Calculated properties

KSnF3 [P-1] by r²SCAN => magnetic moment 0.00 μB/formula unit
SnKAs [P6₃mc, No. 186] by HSE06+D3 => total spin moment per formula unit 0.00 μB
ZrCoCu [Imma] by r²SCAN => magnetic moment 0.00 μB per formula unit
GaNiFe₂ [I4/mmm, No. 139] by PBEsol => magnetic moment per formula unit 4.50 μB
FeCuAc₂O₆ [R3̄, No. 148] by r²SCAN => magnetic moment 3.0 μB/formula unit
Be₇Pd₈Ni [Pm3̄m, No. 221] by r²SCAN => net moment 0.00 μB/formula unit
MnCd₄SeTe₄ [R3m, No. 160] by r²SCAN (remark: not the ground state) => net moment 5.0 μB/formula unit
SmBS3 [Pna21] by r²SCAN (remark: 4f moments left out) => magnetic moment 0.00 μB per formula unit
Al₃FeRb₂ [P1̄, No. 2] by r²SCAN => magnetic moment 0.00 μB per formula unit
BeCd₃Te₄ [I4̄2m, No. 121] by r²SCAN => net magnetic moment 0.00 μB per formula unit
Sr2Rh [P-3m1] by r²SCAN => net magnetisation 0.00 μB per formula unit
AlCo [P3̄m1, No. 164] by PBEsol => total spin moment 0.00 μB/formula unit
V₂CrCsO₇ [P2/c, No. 13] by r2SCAN+U => total magnetic moment per formula unit 3.00 μB
Hg₆Tl₂Te₇ [P4̄2₁m, No. 113] by r²SCAN => magnetic moment per formula unit 0.00 μB
AlAgSiO₄ [I4̄, No. 82] by PBE => magnetic moment per formula unit 0.00 μB
defect stannite Ga₂ZnSe₄ by r²SCAN => total spin moment 0.00 μB per formula unit